First-principles data

Formula; Symmetry; Theory; Shear modulus [GPa]; Young's modulus [GPa]; Poisson ratio; Density [g/cm³]; Hydrostatic bulk modulus [GPa]; Universal anisotropy index
CaLaGe; P-62m; r2SCAN; 31.7; 78.0; 0.23; 4.79; 48.3; 0.07
orthorhombic Pt2TiAl; Pmmn; r2SCAN; 40.4; 114; 0.41; 12.9; 209; 12